Simulation summary

When Y2CuGe [Amm2, orthorhombic] is calculated with r2SCAN+rVV10, the calculated band-gap energy is 0.00 eV. When FeAl2Cd4 [C2/m, monoclinic] is calculated with MACE-MPA-0 (machine-learned potential), the volume per atom is 19.1 Å3/atom.